Computed values

Within WC, Ag$_{2}$LaSi$_{2}$ in P4/mmm is found to have a conventional cell volume (5 atoms) of 97.54 Å³ and a volume per atom of 19.51 Å³.
Within DFT (r2SCAN), Eu$_{3}$Pd$_{2}$ in R-3 is found to have a conventional cell volume (hexagonal axes) of 1243 Å³ and a number of formula units Z of 9.